Calculations on MgV3Ru4 (P4/mmm) with DFT-r2SCAN yield a saturation magnetic polarisation Js of 0.076 T and a spin polarisation at the Fermi level of 22 %. With r2SCAN+U, we obtain for Rb4CuPu3O12 (P1) a saturation magnetic polarisation Js of 0.11 T. Calculations on RbNiNp2S4 (Cmcm) with DFT-r2SCAN yield a saturation magnetic polarisation Js of 0.43 T and a spin polarisation at the Fermi level of 100 %. Calculations on C12H16CuN4O4 (P2_1/c) with r2SCAN+rVV10 yield a saturation magnetic polarisation Js of 0.034 T. With DFT-r2SCAN, we obtain for Rb3Cd2O4 (C2/m) a saturation magnetic polarisation Js of 0.061 T and a spin polarisation at the Fermi level of -100 %. With DFT-r2SCAN, we obtain for Rb3RuO5 (P3_121) a saturation magnetic polarisation Js of 0.022 T. With r2SCAN0, we obtain for Y11Al20MoO48 (F222) (remark: the magnetic order is undecided) a saturation magnetic polarisation Js of 0.01 T. Calculations on Ba8PtAs2 (C2/m) with DFT-r2SCAN yield a saturation magnetic polarisation Js of 0.030 T and a spin polarisation at the Fermi level of 20 %. With DFT-r2SCAN, we obtain for Li2PaGeSe4 (P2/m) a saturation magnetic polarisation Js of 0.064 T and a spin polarisation at the Fermi level of 100 %. Calculations on TlCuUS4 (P2_1/m) with DFT-r2SCAN yield a saturation magnetic polarisation Js of 0.10 T and a spin polarisation at the Fermi level of 48 %. With DFT-r2SCAN, we obtain for Co2NiGe2 (Pmma) a saturation magnetic polarisation Js of 0.14 T and a spin polarisation at the Fermi level of 6 %. With DFT-r2SCAN, we obtain for La4MgAg (P4/mmm) a saturation magnetic polarisation Js of 0.11 T and a spin polarisation at the Fermi level of 1 %.